When Y5O10Te2Cl3 in C2/m, monoclinic is calculated with r2SCAN meta-GGA, the average volume of yttrium atoms by Bader partitioning is 12.8 Å^3, the average volume of tellurium atoms by Bader partitioning is 18.4 Å^3, the average volume of chlorine atoms by Bader partitioning is 30.1 Å^3 and the average volume of oxygen atoms by Bader partitioning is 14.4 Å^3. We ran r2SCAN meta-GGA on Tl3Ra in P63/mmc, hexagonal and found that its average volume of radium atoms by Bader partitioning is 35.3 Å^3 and its average volume of thallium atoms by Bader partitioning is 35.8 Å^3. When TiSe2I2 in P-1 is calculated with r²SCAN+rVV10, the average volume of titanium atoms by Bader partitioning is 10.3 Å^3, the average volume of selenium atoms by Bader partitioning is 28.5 Å^3 and the average volume of iodine atoms by Bader partitioning is 41.1 Å^3. When TlSb4F13 in I-4, tetragonal is calculated with r2SCAN meta-GGA, the average volume of thallium atoms by Bader partitioning is 30.7 Å^3, the average volume of antimony atoms by Bader partitioning is 18.1 Å^3 and the average volume of fluorine atoms by Bader partitioning is 15.0 Å^3. We ran r²SCAN+U on UAgKCl6 in P-31c, trigonal and found that its average volume of potassium atoms by Bader partitioning is 22.4 Å^3, its average volume of silver atoms by Bader partitioning is 19.8 Å^3, its average volume of uranium atoms by Bader partitioning is 19.0 Å^3 and its average volume of chlorine atoms by Bader partitioning is 34.7 Å^3. We ran r2SCAN meta-GGA on La2TiRh4Ge3 in P-4m2 and found that its average volume of lanthanum atoms by Bader partitioning is 20.9 Å^3, its average volume of titanium atoms by Bader partitioning is 11.4 Å^3, its average volume of rhodium atoms by Bader partitioning is 20.6 Å^3 and its average volume of germanium atoms by Bader partitioning is 17.0 Å^3. We ran r2SCAN meta-GGA on Ni2CuGa2 in P4/mbm and found that its average volume of nickel atoms by Bader partitioning is 12.3 Å^3, its average volume of copper atoms by Bader partitioning is 13.2 Å^3 and its average volume of gallium atoms by Bader partitioning is 12.2 Å^3. When PdIr4La2Ge3 in P-4m2, tetragonal is calculated with r2SCAN meta-GGA, the average volume of lanthanum atoms by Bader partitioning is 20.0 Å^3, the average volume of iridium atoms by Bader partitioning is 21.7 Å^3, the average volume of palladium atoms by Bader partitioning is 17.3 Å^3 and the average volume of germanium atoms by Bader partitioning is 14.7 Å^3. When AuPt3Y2Ge4 in P-4m2, tetragonal is calculated with r2SCAN meta-GGA, the average volume of yttrium atoms by Bader partitioning is 16.0 Å^3, the average volume of platinum atoms by Bader partitioning is 23.6 Å^3, the average volume of gold atoms by Bader partitioning is 21.8 Å^3 and the average volume of germanium atoms by Bader partitioning is 15.7 Å^3. We ran r²SCAN+U on IrMnCuO6 in P-1, triclinic and found that its average volume of copper atoms by Bader partitioning is 9.4 Å^3, its average volume of manganese atoms by Bader partitioning is 6.5 Å^3, its average volume of iridium atoms by Bader partitioning is 10.6 Å^3 and its average volume of oxygen atoms by Bader partitioning is 11.2 Å^3. We ran r2SCAN meta-GGA on Rh6LaSiSb3 in P-6m2, hexagonal and found that its average volume of lanthanum atoms by Bader partitioning is 20.6 Å^3, its average volume of rhodium atoms by Bader partitioning is 17.3 Å^3, its average volume of silicon atoms by Bader partitioning is 10.5 Å^3 and its average volume of antimony atoms by Bader partitioning is 19.0 Å^3. When MnSrPoO6 in P312, trigonal is calculated with r2SCAN meta-GGA, the average volume of strontium atoms by Bader partitioning is 17.8 Å^3, the average volume of manganese atoms by Bader partitioning is 6.7 Å^3, the average volume of polonium atoms by Bader partitioning is 12.1 Å^3 and the average volume of oxygen atoms by Bader partitioning is 15.2 Å^3.